| Crystal | Symmetry | Functional | Result |
|---|---|---|---|
| FeCr2SeS3 | Cm | r2SCAN+U and HSE06 | elastic modulus c$_{11}$ 106 GPa; elastic modulus c$_{12}$ 34.6 GPa; elastic modulus c$_{13}$ 50.8 GPa; elastic modulus c$_{22}$ 157 GPa; elastic modulus c$_{23}$ 50.5 GPa; elastic modulus c$_{33}$ 125 GPa |
| C$_{12}$H$_{24}$N$_{10}$O$_8$Zn | P-1, no. 2 | r2SCAN+rVV10 | elastic modulus c$_{24}$ 1.6 GPa; elastic modulus c$_{25}$ 2.3 GPa; elastic modulus c$_{26}$ 1.7 GPa; elastic modulus c$_{34}$ 2.4 GPa; elastic modulus c$_{35}$ 1.6 GPa; elastic modulus c$_{36}$ 4.6 GPa |
| BiRuF6 | R-3 | r2SCAN | elastic modulus c$_{11}$ 34.6 GPa; elastic modulus c$_{12}$ 4.5 GPa; elastic modulus c$_{13}$ 21.9 GPa; elastic modulus c$_{33}$ 53.4 GPa; elastic modulus c$_{44}$ 31.1 GPa; elastic modulus c$_{14}$ -14.6 GPa |
| CoSn$_4$Y$_2$ | Amm2, no. 38 | r2SCAN | elastic modulus c$_{44}$ 30.2 GPa; elastic modulus c$_{55}$ 35.0 GPa; elastic modulus c$_{66}$ 45.1 GPa |
| Ge$_2$MgO$_6$Sr | C2/c, no. 15 | r2SCAN | elastic modulus c$_{46}$ 0.7 GPa |
| Ag$_5$BaGa$_2$ | Immm, no. 71 | r2SCAN | elastic modulus c$_{44}$ 8.3 GPa; elastic modulus c$_{55}$ 29.0 GPa; elastic modulus c$_{66}$ 22.7 GPa |
| BaV3O8 | P-1 | r2SCAN+U | elastic modulus c$_{45}$ -1.1 GPa; elastic modulus c$_{46}$ 2.6 GPa; elastic modulus c$_{56}$ -23.1 GPa |
| Ga$_7$Sc | Fm-3m, no. 225 | r2SCAN | elastic modulus c$_{11}$ 99.6 GPa; elastic modulus c$_{12}$ 54.3 GPa; elastic modulus c$_{44}$ 8.0 GPa |
| BiVO4 | Pbcn | r2SCAN | elastic modulus c$_{44}$ 21.0 GPa; elastic modulus c$_{55}$ 65.4 GPa; elastic modulus c$_{66}$ 26.8 GPa |
| Cl$_5$La$_2$ | P2$_1$/m, no. 11 | r2SCAN+rVV10 | elastic modulus c$_{44}$ 21.5 GPa; elastic modulus c$_{55}$ 19.3 GPa; elastic modulus c$_{66}$ 18.6 GPa; elastic modulus c$_{15}$ -1.1 GPa; elastic modulus c$_{25}$ -2.7 GPa; elastic modulus c$_{35}$ -10.7 GPa |
| In$_4$P$_6$S$_{18}$ | P2$_1$/c, no. 14 | r2SCAN+rVV10 | elastic modulus c$_{44}$ 30.0 GPa; elastic modulus c$_{55}$ 13.3 GPa; elastic modulus c$_{66}$ 10.5 GPa; elastic modulus c$_{15}$ 2.0 GPa; elastic modulus c$_{25}$ -7.4 GPa; elastic modulus c$_{35}$ -16.9 GPa |
| Hf2ZrNiRh2Al3 | Amm2 | r2SCAN | elastic modulus c$_{44}$ 70.4 GPa; elastic modulus c$_{55}$ 98.8 GPa; elastic modulus c$_{66}$ 94.1 GPa |
| InLa$_5$Te$_8$ | I-4, no. 82 | r2SCAN+rVV10 | elastic modulus c$_{16}$ 4.0 GPa |
| Ag$_2$La$_2$Zn$_{15}$ | R-3m, no. 166 | r2SCAN | elastic modulus c$_{11}$ 153 GPa; elastic modulus c$_{12}$ 61.3 GPa; elastic modulus c$_{13}$ 52.6 GPa; elastic modulus c$_{33}$ 150 GPa; elastic modulus c$_{44}$ 40.2 GPa; elastic modulus c$_{14}$ -3.4 GPa |
| PPrS | Pnma, no. 62 | r2SCAN | elastic modulus c$_{44}$ 38.2 GPa; elastic modulus c$_{55}$ 37.5 GPa; elastic modulus c$_{66}$ 43.4 GPa |
| Bi2SnSe4 | Cmcm | r2SCAN+rVV10 | elastic modulus c$_{11}$ 91.0 GPa; elastic modulus c$_{12}$ 31.0 GPa; elastic modulus c$_{13}$ 24.3 GPa; elastic modulus c$_{22}$ 60.6 GPa; elastic modulus c$_{23}$ 32.3 GPa; elastic modulus c$_{33}$ 66.8 GPa |